DFT results

Crystal	Symmetry	Functional	Result
Na2Ag3Cd	R-3m, rhombohedral	r²SCAN	mean net atomic charge of Na from Bader analysis 0.79 e; mean net atomic charge of Ag from Bader analysis -0.48 e; mean net atomic charge of Cd from Bader analysis -0.13 e
Pt2Sn	Pnma, orthorhombic	r²SCAN	mean net atomic charge of Pt from Bader analysis -0.55 e; mean net atomic charge of Sn from Bader analysis 1.10 e
ZnAl4	R-3m	r²SCAN	mean net atomic charge of Zn from Bader analysis -0.41 e; mean net atomic charge of Al from Bader analysis 0.10 e
In14GaBi	P4/mmm, tetragonal	r²SCAN	mean net atomic charge of In from Bader analysis 0.03 e; mean net atomic charge of Ga from Bader analysis -0.13 e; mean net atomic charge of Bi from Bader analysis -0.25 e
Sr3Au	Pnma, orthorhombic	r²SCAN	mean net atomic charge of Sr from Bader analysis 0.85 e; mean net atomic charge of Au from Bader analysis -2.56 e
Ca4AgAl3	Pmm2, orthorhombic	r²SCAN	mean net atomic charge of Ca from Bader analysis 1.32 e; mean net atomic charge of Ag from Bader analysis -1.85 e; mean net atomic charge of Al from Bader analysis -1.15 e
RbIn2CrBr6	P21/c, monoclinic	r²SCAN+U+rVV10	mean net atomic charge of Rb from Bader analysis 0.85 e; mean net atomic charge of In from Bader analysis 0.73 e; mean net atomic charge of Cr from Bader analysis 1.50 e; mean net atomic charge of Br from Bader analysis -0.63 e
CsRbPdS2	Imm2	r²SCAN+rVV10	mean net atomic charge of Cs from Bader analysis 0.75 e; mean net atomic charge of Rb from Bader analysis 0.80 e; mean net atomic charge of Pd from Bader analysis 0.22 e; mean net atomic charge of S from Bader analysis -0.89 e
CsTl2PbCl5	Immm	r²SCAN+rVV10	mean net atomic charge of Cs from Bader analysis 0.90 e; mean net atomic charge of Tl from Bader analysis 0.75 e; mean net atomic charge of Pb from Bader analysis 1.29 e; mean net atomic charge of Cl from Bader analysis -0.74 e
SnV3O9	Cc, monoclinic	r²SCAN+U	mean net atomic charge of Sn from Bader analysis 2.69 e; mean net atomic charge of V from Bader analysis 2.29 e; mean net atomic charge of O from Bader analysis -1.06 e
K2Cu2HfTe4	C222, orthorhombic	r²SCAN+rVV10	mean net atomic charge of K from Bader analysis 0.81 e; mean net atomic charge of Cu from Bader analysis 0.12 e; mean net atomic charge of Hf from Bader analysis 1.68 e; mean net atomic charge of Te from Bader analysis -0.89 e
ordered W0.5Mo0.5Rh3	P-6m2, hexagonal	r²SCAN	mean net atomic charge of W from Bader analysis 1.11 e; mean net atomic charge of Mo from Bader analysis 1.04 e; mean net atomic charge of Rh from Bader analysis -0.36 e
SrAlGe	P-6m2, hexagonal	r²SCAN	mean net atomic charge of Sr from Bader analysis 1.33 e; mean net atomic charge of Al from Bader analysis 1.03 e; mean net atomic charge of Ge from Bader analysis -2.36 e
Ti2Cu3Al	P63/mmc	r²SCAN	mean net atomic charge of Ti from Bader analysis 1.16 e; mean net atomic charge of Cu from Bader analysis -1.11 e; mean net atomic charge of Al from Bader analysis 1.00 e
TiTaMoRu	F-43m	r²SCAN	mean net atomic charge of Ti from Bader analysis 1.34 e; mean net atomic charge of Ta from Bader analysis 0.81 e; mean net atomic charge of Mo from Bader analysis -0.63 e; mean net atomic charge of Ru from Bader analysis -1.52 e
Ba3Lu2WO9	P-3m1, trigonal	r²SCAN	mean net atomic charge of Ba from Bader analysis 1.59 e; mean net atomic charge of Lu from Bader analysis 2.16 e; mean net atomic charge of W from Bader analysis 3.13 e; mean net atomic charge of O from Bader analysis -1.36 e
Sr2PdPt3Si4	P-4m2, tetragonal	r²SCAN	mean net atomic charge of Sr from Bader analysis 1.40 e; mean net atomic charge of Pd from Bader analysis -0.66 e; mean net atomic charge of Pt from Bader analysis -1.62 e; mean net atomic charge of Si from Bader analysis 0.68 e
Pd4Ag3Sb	I4/mmm, tetragonal	r²SCAN	mean net atomic charge of Pd from Bader analysis -0.21 e; mean net atomic charge of Ag from Bader analysis 0.09 e; mean net atomic charge of Sb from Bader analysis 0.55 e
AlV2F9	P-3m1, trigonal	r²SCAN+U	mean net atomic charge of Al from Bader analysis 2.66 e; mean net atomic charge of V from Bader analysis 2.19 e; mean net atomic charge of F from Bader analysis -0.78 e
NaCdAs	Pnma, orthorhombic	r²SCAN	mean net atomic charge of Na from Bader analysis 0.84 e; mean net atomic charge of Cd from Bader analysis 0.39 e; mean net atomic charge of As from Bader analysis -1.22 e
RhSbS	Pbca, orthorhombic	r²SCAN	mean net atomic charge of Rh from Bader analysis -0.07 e; mean net atomic charge of Sb from Bader analysis 0.71 e; mean net atomic charge of S from Bader analysis -0.63 e
La3PtZn3	Imm2, orthorhombic	r²SCAN	mean net atomic charge of La from Bader analysis 1.26 e; mean net atomic charge of Pt from Bader analysis -1.55 e; mean net atomic charge of Zn from Bader analysis -0.74 e
Mg6Zn5	C2/m	r²SCAN	mean net atomic charge of Mg from Bader analysis 1.48 e; mean net atomic charge of Zn from Bader analysis -1.78 e
LiMn3S6	C2/m, monoclinic	r²SCAN	mean net atomic charge of Li from Bader analysis 0.90 e; mean net atomic charge of Mn from Bader analysis 1.36 e; mean net atomic charge of S from Bader analysis -0.83 e
Ti2VIr3	Pmmm, orthorhombic	r²SCAN	mean net atomic charge of Ti from Bader analysis 1.52 e; mean net atomic charge of V from Bader analysis 1.26 e; mean net atomic charge of Ir from Bader analysis -1.43 e
ScZrCu2Sn2	P3m1, trigonal	r²SCAN	mean net atomic charge of Sc from Bader analysis 1.48 e; mean net atomic charge of Zr from Bader analysis 1.34 e; mean net atomic charge of Cu from Bader analysis -0.62 e; mean net atomic charge of Sn from Bader analysis -0.79 e
ordered Hf2.5Ti2.5Si3	Amm2, orthorhombic	r²SCAN	mean net atomic charge of Hf from Bader analysis 1.15 e; mean net atomic charge of Ti from Bader analysis 1.14 e; mean net atomic charge of Si from Bader analysis -1.91 e
C6H15N3O7	P21, monoclinic	r²SCAN+rVV10	mean net atomic charge of C from Bader analysis 0.68 e; mean net atomic charge of H from Bader analysis 0.28 e; mean net atomic charge of O from Bader analysis -0.97 e; mean net atomic charge of N from Bader analysis -0.48 e
La3InGa3	C2/m, monoclinic	r²SCAN	mean net atomic charge of La from Bader analysis 1.24 e; mean net atomic charge of In from Bader analysis -0.51 e; mean net atomic charge of Ga from Bader analysis -1.07 e
BaU2N4	Fd-3m	r²SCAN	mean net atomic charge of Ba from Bader analysis 1.45 e; mean net atomic charge of U from Bader analysis 2.37 e; mean net atomic charge of N from Bader analysis -1.55 e
Mg4RhPt3	I4/mmm, tetragonal	r²SCAN	mean net atomic charge of Mg from Bader analysis 1.62 e; mean net atomic charge of Rh from Bader analysis -1.31 e; mean net atomic charge of Pt from Bader analysis -1.72 e
HfZrC	C2/m, monoclinic	r²SCAN	mean net atomic charge of Hf from Bader analysis 0.97 e; mean net atomic charge of Zr from Bader analysis 1.28 e; mean net atomic charge of C from Bader analysis -2.24 e